DFT results

C14 Laves phase TmTc2 by r2SCAN meta-GGA → cell volume per atom 17.8 Å3/atom
yttrium sulfide Y8S7 in Fm-3m by r2SCAN meta-GGA → ΔHf -2.12 eV per atom